DFT results

Mo2W2Ga3Se11 in C2, monoclinic, gap: HSE06, wavelength: 1550, height: 310 by MPB, on r2SCAN+rVV10 with the gap of HSE06 -> smallest distance between the centers of two waveguides for 1550 nm light 1025 nm